{"formula": "IrB", "sg": "Cmcm", "xc": "DFT-r2SCAN", "shear modulus [GPa]": 82.5, "Young's modulus [GPa]": 219, "Poisson ratio": 0.33, "density [g/cm³]": 14.7, "hydrostatic bulk modulus [GPa]": 192, "universal anisotropy index": 3.9}
{"formula": "Nb5Pt4Zn", "sg": "P4/mmm", "xc": "DFT-r2SCAN", "remark": "metallic, and in good metals electrons carry most of the heat", "bulk over shear modulus": 1.95, "longitudinal sound speed [km/s]": 5.29, "transverse sound speed [km/s]": 2.92, "mean sound speed [km/s]": 3.25, "Debye temperature [K]": 384, "minimum lattice thermal conductivity [W/(m K)]": 0.97}
{"formula": "In3GaS4", "sg": "Cm", "xc": "r2SCAN+D3(BJ)", "lattice constant a [Å]": 16.24, "lattice constant b [Å]": 3.791, "lattice constant c [Å]": 6.597, "density [g/cm³]": 4.478, "mean distance to the nearest neighbour [Å]": 2.445, "β of the conventional cell [°]": 97.92}
{"formula": "RbTcF6", "sg": "Fm-3m", "case": "ε_biax = +3% in the (110) plane", "xc": "DFT (LDA)", "theoretical band gap [eV]": 0.00}
{"formula": "SrAuF4", "sg": "I4/mcm", "xc": "DFT-r2SCAN", "hole mass (in the ab plane) [m_e]": 30}
{"formula": "MnFeAl", "sg": "I4mm", "xc": "DFT (LDA)", "remark": "doubtful: it includes the strain energy of another functional's geometry", "formation energy [eV per atom]": -0.29}
{"formula": "BaMg2Ge2", "sg": "I4/mmm", "xc": "DFT-r2SCAN", "highest phonon frequency [cm-1]": 273, "mean phonon frequency [cm-1]": 156, "Debye temperature of the mean phonon frequency [K]": 299, "widest phonon gap [cm-1]": 0, "zero point energy [meV/atom]": 28.9, "isochoric specific heat at 298 K [J/(g K)]": 0.356}
{"formula": "BaMg2O3", "sg": "Immm", "case": "(100) surface, 8.9 Å film", "xc": "HISS", "theoretical smallest direct gap [eV]": 4.200}
{"formula": "NiVTe4", "sg": "C2/m", "xc": "r2SCAN+rVV10", "formation energy [eV per atom]": -0.30}
{"formula": "SrSiO3 (11-1) (C2/c) deposited on Ba4As2O (001) (I4/mmm)", "xc": "r2SCAN+rVV10 with HSE06 band edges", "valence offset (film less substrate) [eV]": -4.74, "conduction offset (film less substrate) [eV]": 0.59}
{"formula": "K3NaMg2Sn2", "sg": "Pm", "xc": "DFT-r2SCAN", "distance to the next valence band [eV]": 0.28}
{"formula": "P4/nmm BaZrN2(001) on Fm-3m NaBr(100)", "xc": "r2SCAN+rVV10 with HSE06 band edges", "valence offset (film less substrate) [eV]": 2.33, "conduction offset (film less substrate) [eV]": -1.02}
{"formula": "(001)-oriented åkermanite-type Ba2MnGe2O7 surface", "xc": "DFT-r2SCAN", "surface energy [J/m²]": 0.88}
{"formula": "Zn2WO4", "sg": "C2/c", "case": "substitutional Co impurity at the Zn site, defect formation energy minimized over growth conditions", "xc": "r2SCAN with HSE06 band edges", "formation energy with Fermi level in mid gap [eV]": 1.33}
{"formula": "La5Pd", "sg": "Cmmm", "xc": "DFT-r2SCAN", "elastic constant (C44) [GPa]": 19.4, "elastic constant (C55) [GPa]": 11.5, "elastic constant (C66) [GPa]": 12.6}
{"formula": "ZrSi2 (010) (Cmcm)/YCuO2 (10-10) (P63/mmc) stack", "xc": "r2SCAN+rVV10", "shortest distance across [Å]": 2.08, "interface dipole [eV]": 0.11}
{"formula": "Na2InMoF8", "sg": "Cmmm", "xc": "r2SCAN+U", "electron density of states mass [m_e]": 0.50, "effective density of conduction states at 300 K [per cm³]": 8.9e+18, "distance to the next conduction band of its spin [eV]": 1.63, "distance to the conduction bottom of the other spin [eV]": 0.07, "hole mass [m_e]": 16, "hole density of states mass [m_e]": 10}
{"formula": "Cd12Zn3GeSe16", "sg": "I-43m", "xc": "DFT-HSE06", "theoretical band gap with spin-orbit coupling [eV]": 1.26}
{"formula": "Lu2Mn3NiGa4", "sg": "C222", "xc": "DFT-HSE06", "remark": "not the ground state; doubtful", "lowest optical phonon at the zone centre (negative if imaginary) [cm⁻¹]": 54.64}
{"formula": "Y5InN6", "sg": "P2/m", "case": "ε_biax = +0.8% in the (010) plane", "xc": "DD-RSH-CAM", "theoretical band gap [eV]": 1.76}
{"formula": "NaPbScCl6", "sg": "P-31c", "xc": "r2SCAN+rVV10", "formation energy [eV per atom]": -2.06}
{"formula": "CaZn2(BO3)2", "sg": "P-3", "xc": "r2SCAN+rVV10", "distance to the next valence band [eV]": 0.01}
{"formula": "FeNi3B4", "sg": "Pmm2", "xc": "MACE-MPA-0 (machine-learned potential)", "bulk modulus [GPa]": 237}
{"formula": "MgLuCu2", "sg": "Fm-3m", "xc": "DFT-HSE06", "theoretical band gap [eV]": 0.00}
{"formula": "Mg4CdS3Se2", "sg": "R3m", "xc": "PET-MAD-S 1.6 (machine-learned potential)", "shear modulus (Hill average) [GPa]": 45.94, "Young's modulus (Hill average) [GPa]": 114.1, "elastic constant C11 [GPa]": 135.8, "elastic constant C12 [GPa]": 42.01, "elastic constant C13 [GPa]": 41.64, "elastic constant C33 [GPa]": 139.4}
{"formula": "C14H10F2N2", "sg": "P21/c", "xc": "DFT-HSE06", "theoretical band gap [eV]": 3.07}
{"formula": "diamond (C)", "case": "substitutional Se", "xc": "r2SCAN with HSE06 band edges", "unpaired electrons (charge +2)": 0.00, "unpaired electrons (charge +1)": 1, "unpaired electrons (charge 0)": 0.00, "unpaired electrons (charge -1)": 1}
{"formula": "SrBiO2Br", "sg": "Cmcm", "case": "300 K", "xc": "DFT-r2SCAN", "cubic forces at classical thermal displacements percent of harmonic": 16, "four phonon percent of heat carrying phonons scattering": 13, "tunnelling percent of conductivity": 4}
{"formula": "CdZnSSe", "sg": "Pmm2", "case": "neutral S-site vacancy (site 1 of 3), 24-atom simulation cell, with respect to the elemental phases", "xc": "r2SCAN+D3(BJ)-ATM", "formation energy [eV]": 3.29}
{"formula": "Li4NiWO6", "sg": "C2", "xc": "r2SCAN+U", "volume [Å³ per atom]": 8.9}
{"formula": "Ce2WC2", "sg": "P42/mnm", "xc": "DFT-r2SCAN", "elastic constant (C11) [GPa]": 252, "elastic constant (C12) [GPa]": 59.7, "elastic constant (C13) [GPa]": 77.5, "elastic constant (C33) [GPa]": 178, "elastic constant (C44) [GPa]": 63.1, "elastic constant (C66) [GPa]": 65.6}
{"formula": "antifluorite K2OsBr6", "case": "substitutional S impurity at the Br site, 16.7% S-doped", "xc": "DFT-PBEsol", "reflectance at 589 nm [%]": 20.20, "refractive index at 589 nm": 1.832, "refractive index at 193 nm": 1.863, "extinction coefficient at 193 nm": 0.742}